Simulation summary

| crystal | symmetry | case | method | remark | result |
|---|---|---|---|---|---|
| alpha-CaSiN2 | - | - | r2SCAN | - | isochoric heat capacity CV at T = 50 K 7.6 J/(mol K); isochoric heat capacity CV at T = 100 K 23.2 J/(mol K); isochoric heat capacity CV at T = 200 K 49.2 J/(mol K); isochoric heat capacity CV at T = 298 K 66.0 J/(mol K); isochoric heat capacity CV at T = 600 K 87.6 J/(mol K); isochoric heat capacity CV at T = 1000 K 94.8 J/(mol K) |
| NiNbSi2 | P4/nmm | - | r2SCAN, harmonic | - | harmonic vibrational entropy at 298 K from r2SCAN 88.0 J/(mol K); r2SCAN maximum zone-center phonon frequency without the nonanalytic correction 394 cm-1; max. imag. phonon freq. (r2SCAN, listed as negative, 0 if none) 0 cm-1; r2SCAN wavenumber of the lowest Γ-point optical phonon (negative when imaginary) 154 cm-1; first moment of the normalized r2SCAN phonon density of states 269 cm-1; zero-point energy (ZPE) calculated with r2SCAN 50.0 meV atom⁻¹ |
| MoPtNi2 | I-4m2 | (100) surface, 5.4 Å film | PBEsol+DMFT | - | electronic specific heat coefficient 19.656 mJ/(mol K²) |
| PbTe3 | Im-3m | - | r2SCAN+rVV10 | - | distance to the convex hull 72 meV atom⁻¹; atomisation energy per atom 2.83 eV atom⁻¹; DOS at the Fermi level 0.36 per eV per atom; bare electronic specific heat coefficient γ 3.36 mJ/(mol K²); crystal density 7.38 g/cm³; SOC-corrected formation energy -0.134 eV atom⁻¹ |
| SnAu4Mg5 | P4/mmm | - | r2SCAN | - | distance to the convex hull 37 meV atom⁻¹; atomisation energy per atom 3.06 eV atom⁻¹; DOS at the Fermi level 0.28 per eV per atom; bare electronic specific heat coefficient γ 6.5 mJ/(mol K²); crystal density 9.12 g/cm³; SOC-corrected formation energy -0.511 eV atom⁻¹ |
| In2Ag2TeS3 | C2 | - | r2SCAN+rVV10 | - | isochoric heat capacity CV at T = 50 K 82.4 J/(mol K); isochoric heat capacity CV at T = 100 K 132.8 J/(mol K); isochoric heat capacity CV at T = 200 K 175.2 J/(mol K); isochoric heat capacity CV at T = 298 K 187.2 J/(mol K); isochoric heat capacity CV at T = 600 K 196.0 J/(mol K); isochoric heat capacity CV at T = 1000 K 198.4 J/(mol K) |
| glassy Si0.71Ca0.19B0.1OxNy (N/(N+O) = 0.71) | - | - | r2SCAN+rVV10 | a learned potential made the glass | phonon entropy Sph (T = 300 K) 1.50 k_B per atom; zero-point energy 104 meV atom⁻¹ |
| TaMoSe4 | Pm | sheet, 1 layer | PBEsol+DMFT | - | electronic specific heat coefficient 7.434 mJ/(mol K²) |
| ZnRuFeV | F-43m | - | r2SCAN | - | distance to the convex hull 138 meV atom⁻¹; atomisation energy per atom 4.39 eV atom⁻¹; DOS at the Fermi level 0.80 per eV per atom; bare electronic specific heat coefficient γ 7.52 mJ/(mol K²); crystal density 8.86 g/cm³ |
| Sc2ZnAl3 | P63/mmc | - | r2SCAN | - | distance to the convex hull 17 meV atom⁻¹; atomisation energy per atom 3.88 eV atom⁻¹; DOS at the Fermi level 0.66 per eV per atom; bare electronic specific heat coefficient γ 9.24 mJ/(mol K²); crystal density 3.72 g/cm³ |
| Ni3Co2Fe | P21/m | - | r2SCAN | - | distance to the convex hull 84 meV atom⁻¹; atomisation energy per atom 4.69 eV atom⁻¹; DOS at the Fermi level 0.88 per eV per atom; bare electronic specific heat coefficient γ 12.42 mJ/(mol K²); crystal density 8.95 g/cm³ |
| Rh2Zr3Si3 | Cmcm | - | r2SCAN | - | distance to the convex hull 16 meV atom⁻¹; atomisation energy per atom 6.34 eV atom⁻¹; DOS at the Fermi level 0.65 per eV per atom; bare electronic specific heat coefficient γ 12.16 mJ/(mol K²); crystal density 7.06 g/cm³ |
| Cu8Mg3Y | R3m | - | r2SCAN | - | distance to the convex hull 11 meV atom⁻¹; atomisation energy per atom 3.53 eV atom⁻¹; DOS at the Fermi level 0.51 per eV per atom; bare electronic specific heat coefficient γ 14.4 mJ/(mol K²); crystal density 6.30 g/cm³ |
| Co8NiSi4B2 | I-42m | - | r2SCAN | - | distance to the convex hull 2 meV atom⁻¹; atomisation energy per atom 5.26 eV atom⁻¹; DOS at the Fermi level 0.28 per eV per atom; bare electronic specific heat coefficient γ 9.9 mJ/(mol K²); crystal density 7.34 g/cm³ |
| Ni2Ta | Immm | - | r2SCAN | - | lowest q = 0 optical phonon frequency ν_opt (minus sign if imaginary) 175.2 cm-1; αV/3 (300 K) 7.971 ppm/°C; macroscopic Grüneisen parameter at room temperature 1.812; Cp at room temperature 72.48 J/(mol K); third-law entropy at 298.15 K 99.63 J/(mol K) |
| GaIn4Mg3 | C2/m | - | r2SCAN | - | distance to the convex hull 82 meV atom⁻¹; atomisation energy per atom 2.24 eV atom⁻¹; DOS at the Fermi level 0.37 per eV per atom; bare electronic specific heat coefficient γ 7.04 mJ/(mol K²); crystal density 5.32 g/cm³ |